First-principles data

r2SCAN's harmonic phonons, and in part a learned potential's expansion of a structure that it relaxed and DFT didn't run on Li2ZnSnS4 in #7 finished: zero-point renormalisation (ZPR) of the bandgap using r2SCAN phonons = -218 meV, ΔEg(300 K) vs. the clamped-nuclei gap (r²SCAN phonons) = -406 meV, temperature coefficient of the bandgap dE_g/dT around 300 K using r2SCAN phonons = -0.959 meV/K